Compound & Symmetry & Functional & Theoretical band gap [eV] \\
\hline
FeNO$_4$ & C2, monoclinic & hybrid DFT (HSE06) & 3.47 \\
MoNi$_9$Ge$_2$ & P4/mmm, tetragonal & DFT (r2SCAN) & 0.00 \\